{"formula": "baddeleyite (ZrO2)", "case": "complex of C incorporated on the O sublattice and a F interstitial", "xc": "HSE06", "remark": "C_O–F_i(+2) can rearrange into a lower defect; C_O–F_i can rearrange into a lower defect", "total magnetic moment in charge state +2 [μ_B]": 1}
{"formula": "quartz (SiO2)", "sg": "#154", "case": "complex of Mg incorporated on the Si sublattice and S incorporated on the O sublattice", "xc": "HSE06", "remark": "Mg_Si–S_O(+3) has rearranged away from the named sites; Mg_Si–S_O(+3) may not be converged; the host may rearrange around Mg_Si–S_O(+3)", "total magnetic moment in charge state +3 [μ_B]": 1}